DFT results

We ran RPA, on RPBE's structures on a (0 0 1)-oriented LiSr₂Hg surface (Amm2) (remark: relaxed again to a volume 9% larger than its try's) and found that its adsorption energy of CO in the random phase approximation is -0.99 eV.